DFT results

triclinic C15H16N2 (P-1) / HSE06 / calculated band gap: 3.72 eV
amorphous Sb27Ge17Se56 / r2SCAN+rVV10 (remark: a learned potential made the glass) / density ρ: 5.00 g/cm^3
tetragonal Mg14NiCoO16 (P4/mmm) / r2SCAN / Weiss constant θ: -195 K / maximum spin-wave velocity: 28 km s⁻¹
orthorhombic Cd2SiO4 (Pnma) / HSE06 / high-frequency dielectric constant: 2.89 / lowest zone-centre optical mode frequency: 44 1/cm / highest phonon frequency at Γ with the non-analytical term correction: 997 1/cm